DFT results

[r²SCAN] actinium oxychloride (AcOCl) [P4/nmm, No. 129]: me* (∥ ab) = 0.46 m_e, me*[001] = 0.76 m_e
[r²SCAN+rVV10] GaC4N2H4I3 [P-1, No. 2]: effective mass mn* for electrons 18° away from [1−1−1] = 4.8 m_e, effective mass mn* for electrons 14° away from [1−11] = 10 m_e, effective mass mn* for electrons 29° away from [110] = 26 m_e
[r²SCAN] LiY2MnS5 [Cmc21]: me*[001] = 0.63 m_e, effective electron mass in the b direction = 0.73 m_e, electron effective mass along a = 0.98 m_e
[r²SCAN+rVV10] C10H12F6NO2P [P-1]: effective mass mn* for electrons 21° away from [1−10] = 3.4 m_e, effective mass mn* for electrons 20° away from [111] = 5.7 m_e, effective mass mn* for electrons 11° away from [01−1] = 7.4 m_e
[r²SCAN] CClN2Sm [P21/m, No. 11]: me* (10° from [100]) = 0.83 m_e, effective electron mass in the b direction = 2.0 m_e, me* (10° from c*) = 2.3 m_e
[r²SCAN] Mg4O12Sb2Zn3 [C2/c, No. 15]: effective mass mn* for electrons 19° away from [101] = 0.33 m_e, electron effective mass perpendicular to that direction = 0.32 m_e
[r²SCAN+rVV10] C18H26N2O10P2 [P-1, No. 2]: effective mass mn* for electrons 15° away from [1−10] = 2.3 m_e, effective mass mn* for electrons 11° away from [101] = 4.5 m_e, effective mass mn* for electrons 19° away from [11−1] = 5.2 m_e
[r²SCAN] LaNbO6Sr2 [C2/m, No. 12]: effective electron mass in the b direction = 0.63 m_e, me*[001] = 0.85 m_e, electron effective mass perpendicular to the bc plane = 13 m_e
[r²SCAN+rVV10] Cl5Fr2Sb [I4mm, No. 107]: me* (∥ ab) = 1.2 m_e, me*[001] = 1.4 m_e
[r²SCAN+rVV10] Br2CY2 [R-3m, No. 166]: me* (∥ ab) = 0.38 m_e, me*[001] = 18 m_e
[r²SCAN+U] Ca2NiO6Sb [P-1, No. 2]: effective mass mn* for electrons 8° away from [10−1] = 3.0 m_e, me* at 3° from b = 4.0 m_e, effective mass mn* for electrons 25° away from [101] = 6.1 m_e
[r²SCAN] Ge3N4 [P31c]: me* (∥ ab) = 0.27 m_e, me*[001] = 0.26 m_e
[r²SCAN] Br2Ca6ClN3 [P-3m1, No. 164]: me* (∥ ab) = 0.60 m_e, me*[001] = 0.68 m_e
[r²SCAN+rVV10] La3ZnAlSe7 [P63]: me* (∥ ab) = 0.80 m_e, me*[001] = 2.0 m_e
[r²SCAN+rVV10] AsP3 [R3m, No. 160]: me* (∥ ab) = 0.22 m_e, me*[001] = 0.74 m_e
[r²SCAN+rVV10] C6H18Cl2N18O4Zn [P3, No. 143]: me* (∥ ab) = 6.3 m_e, me*[001] = 10 m_e